- BaPbHf2O6 in R3m, no. 160: DFT (PBE) volume of the unit cell (hexagonal axes, Z = 3) 445.2 Å³
- CrRh2Ir4 in P-31m, no. 162: DFT (r2SCAN) volume of the unit cell 291.1 Å³, number of formula units Z 3
- MgAg2SnS4 in I-4, no. 82: DFT-LDA volume of the unit cell 357.9 Å³, number of atoms in the cell 16, volume per atom 22.37 Å³
- LaHg2Si2 in I4/mmm, no. 139: DFT (r2SCAN) volume of the unit cell 228.5 Å³, number of atoms in the cell 10
- Sr4PbO6 in R-3c: DFT (r2SCAN) volume of the unit cell (hexagonal axes, Z = 6) 1059 Å³
- YInSe2 in R-3m, no. 166: r2SCAN+rVV10 volume of the unit cell (hexagonal axes, Z = 3) 336.4 Å³
- SrAl2PbO6 in P4/mmm, no. 123: MACE-MPA-0 (machine-learned potential) volume of the unit cell 113.4 Å³, number of atoms in the cell 10, volume per atom 11.34 Å³
- SrCuO6I in P-31m, no. 162: DFT (PBEsol) volume of the unit cell (18 atoms) 254.8 Å³
- RbNa2TaO4 in I-42m: DFT (r2SCAN) volume of the unit cell 268.5 Å³, number of atoms in the cell 16
- tetragonal KN3 in I4/mcm, no. 140: hybrid DFT (HSE06) volume of the unit cell 272.3 Å³, number of atoms in the cell 16, volume per atom 17.02 Å³
- Cs2SiS3 in C2/m, no. 12: r2SCAN+rVV10 volume of the unit cell 779.3 Å³, number of formula units Z 4, volume per atom 32.47 Å³
- In3AlAs4 in Cm, no. 8: PET-MAD-S 1.6 (machine-learned potential) volume of the unit cell 430.7 Å³, number of formula units Z 2, volume per atom 26.92 Å³
- HfFe2B2 in I4/mmm, no. 139: MACE-MPA-0 (machine-learned potential) volume of the unit cell (Z = 2) 103.8 Å³
- LaCF in C2/m, no. 12: rev-vdW-DF2 volume of the unit cell 196.7 Å³, number of atoms in the cell 12, volume per atom 16.39 Å³
- Bi3Se4 in R-3m, no. 166: r2SCAN+D4 volume of the unit cell (hexagonal axes, 21 atoms) 616.6 Å³
- C6H5IN2 in P-1: DFT-LDA volume of the unit cell (Z = 2) 349.3 Å³